Simulation summary

We ran r²SCAN on Np(BF4)3 (P63/m) and found that its magnetic moment is 0.00 μB per atom.
When AmK₆O₆ (R3̄, rhombohedral) is calculated with r²SCAN, the magnetic moment is 0.23 μB per atom.
When Ti₃HfSe (Pnma, orthorhombic) is calculated with r²SCAN, the magnetic moment is 0.00 μB per atom.
When TiAs₂O₇ (C2/c, monoclinic) is calculated with r²SCAN, the magnetic moment is 0.00 μB per atom.
When NiMgF₅ (P2₁/c, monoclinic) is calculated with r2SCAN+U, the magnetic moment is 0.00 μB per atom.
When Al₆Ni₄Mn (Immm, orthorhombic) is calculated with r²SCAN, the magnetic moment is 0.00 μB per atom.
We ran LDA (VWN) on FeCu3 (P4/mmm) and found that its magnetic moment is 0.00 μB per atom.
When Pd₁₂Mn₃Mo (P4/mmm, tetragonal) (at 6 gigapascals) is calculated with r²SCAN, the magnetic moment is 0.90 μB per atom.